Computed values

Formula  Symmetry  Method  Cell volume V [Å³]  Number of formula units Z
Li₃ScRh₂O₆  C2/m  r2SCAN meta-GGA  228.5  2